DFT results

## Cr2TaNbO8 in Imm2
HSE03 results
remark: other calculations of this phase find no net moment
total magnetic moment per formula unit: 6.0 μB

## chalcopyrite InLiSe2 in I-42d, no. 122
r²SCAN results
total magnetic moment per formula unit: 0.00 μB

## AgZn2InS4 in Pmn21
r²SCAN results
total magnetic moment per formula unit: 0.00 μB

## trigonal Sm2O2Se in P-3m1, no. 164
HSEsol results
remark: other calculations of this phase find no net moment
total magnetic moment per formula unit: 10.0 μB

## tetragonal PdCs2I2Cl4 in I4/mmm, no. 139
r²SCAN results
total magnetic moment per formula unit: 0.00 μB

## rhombohedral TaTe2 in R-3m, no. 166
r²SCAN+D3 results
total magnetic moment per formula unit: 0.00 μB

## rhombohedral EuSiF6 in R-3m, no. 166
r²SCAN results
total magnetic moment per formula unit: 7.00 μB

## tetragonal Cd2OTe in I-42d, no. 122
r²SCAN results
total magnetic moment per formula unit: 0.00 μB

## Co6Sn5Al in Cmmm
r²SCAN+rVV10 results
remark: another spin order may be lower
total magnetic moment per formula unit: 5.35 μB

## CsHgF5 in Imma
r²SCAN results
total magnetic moment per formula unit: 0.18 μB

## tetragonal BiNaSe2 in I41/amd, no. 141
r²SCAN+rVV10 results
total magnetic moment per formula unit: 0.00 μB

## cubic Co4TaHf in F-43m, no. 216
r²SCAN results
total magnetic moment per formula unit: 4.82 μB

## tetragonal PdRhTi2 in P4/mmm, no. 123
r²SCAN results
total magnetic moment per formula unit: 0.00 μB

## orthorhombic ScSi3 in Pmma, no. 51
r²SCAN results
total magnetic moment per formula unit: 0.00 μB

## hexagonal Ni5Pd in P-6m2, no. 187
LDA (VWN) results
remark: another spin order may be lower
total magnetic moment per formula unit: 3.54 μB

## NiTiNbSe6 in P3m1
r²SCAN+rVV10 results
remark: the magnetic order is undecided
total magnetic moment per formula unit: 0.11 μB

## RbPb2Br5 in I4/mcm
r²SCAN results
total magnetic moment per formula unit: 0.00 μB

## Mn3Os2Ir4 in I4/mmm
r²SCAN results
total magnetic moment per formula unit: 0.00 μB

## L12 FeNi3
PBE results
total magnetic moment per formula unit: 4.74 μB

## cubic InCu4Co in F-43m, no. 216
LDA+SOC results
remark: not the ground state
total magnetic moment per formula unit: 0.81 μB

## monoclinic Ni2AgLiO4 in P2/m, no. 10
PBE results
remark: another spin order may be lower
total magnetic moment per formula unit: 1.45 μB

## trigonal PuRb2F6 in P-3m1, no. 164
r²SCAN+U results
total magnetic moment per formula unit: 4.00 μB

## cubic VAu3NaTe4 in P-43m, no. 215
rMS-RPBEl results
remark: another spin order may be lower
total magnetic moment per formula unit: 1.00 μB

## YBr in P4/nmm
r²SCAN+rVV10 results
total magnetic moment per formula unit: 0.00 μB

## monoclinic TiRa4O6 in C2/m, no. 12
r²SCAN results
total magnetic moment per formula unit: 0.00 μB

## rocksalt CdO
PBEsol results
total magnetic moment per formula unit: 0.00 μB

## orthorhombic Co6FeMn5 in Cmmm, no. 65
PBEsol results
total magnetic moment per formula unit: 24.81 μB

## CuZnO2 in P-6m2
r²SCAN results
remark: doubtful; another spin order may be lower
total magnetic moment per formula unit: 0.99 μB

## orthorhombic Mn2NaF6 in Cmmm, no. 65
r²SCAN+U results
total magnetic moment per formula unit: 0.00 μB

## rhombohedral SrLi4As2 in R-3m, no. 166
r²SCAN results
total magnetic moment per formula unit: 0.00 μB

## rhombohedral CoCu3 in R-3m, no. 166
PBEsol results
remark: other calculations of this phase find no net moment
total magnetic moment per formula unit: 1.34 μB

## monoclinic Au2LiF6 in C2/c, no. 15
r²SCAN results
total magnetic moment per formula unit: 0.00 μB